Simulation summary

vanadium tungsten oxide VWO5 (space group Cm)
functional: PET-OMat-S (machine-learned potential)
volume of the conventional unit cell (Z = 2): 188.1 Å³

niobium tungsten sulfide NbWS4 (space group P2/m)
functional: rev-vdW-DF2
unit cell volume: 111.8 Å³
number of atoms in the cell: 6

zirconium tin platinum selenide ZrSnPtSe6 (space group R3)
functional: rev-vdW-DF2
volume of the conventional unit cell (hexagonal axes): 669.9 Å³
number of atoms in the cell: 27
volume per atom: 24.81 Å³

SnGeO4 (space group Pmn21)
functional: PBE
conventional cell volume (12 atoms): 133.9 Å³
volume per atom: 11.15 Å³

WSi2C3 (space group Imm2)
functional: PBE
conventional cell volume: 136.8 Å³
number of formula units Z: 2

strontium zinc oxide Sr2ZnO3 (space group Immm)
functional: r²SCAN
unit cell volume (Z = 2): 175.8 Å³

TeOF2 (space group P21)
functional: r2SCAN+rVV10
conventional cell volume: 233.9 Å³
number of formula units Z: 4

magnesium cadmium zinc telluride MgCdZnTe3 (space group Imm2)
functional: HSE06
unit cell volume (Z = 2): 391.7 Å³

calcium tin arsenide Ca4Sn3As5 (space group Cm)
functional: BEEF-vdW
unit cell volume (24 atoms): 622.5 Å³

V5C2 (space group C2/m)
functional: r²SCAN
volume of the unit cell: 316.4 Å³
number of formula units Z: 4

potassium platinum germanide KPt2Ge2 (space group I4/mmm)
functional: r²SCAN
unit cell volume: 225.0 Å³
number of atoms in the cell: 10

La-Rh-Zn compound LaRh2Zn3 (space group P6/mmm)
functional: HISS
unit cell volume (6 atoms): 105.8 Å³